[r2SCAN] Ta6SnC5 in P63/mmc: cell volume (24 atoms) = 301.9 Å³
[PET-MAD-S 1.6 (machine-learned potential)] SnSiGe2 in P63mc: unit cell volume = 202.1 Å³, number of atoms in the cell = 8
[MACE-MPA-0 (machine-learned potential)] FeCo4Ga3 in R-3m: unit cell volume (hexagonal axes) = 285.7 Å³, number of atoms in the cell = 24
[r2SCAN] YVGe in I4/mmm: unit cell volume (12 atoms) = 234.1 Å³